Calculated properties

Q: What does r2SCAN+rVV10 give for tetragonal Li₂BaBr₄ [I4̄2m]?
A: The calculated density is 3.95 g cm⁻³ and the E_coh is 3.58 eV/atom.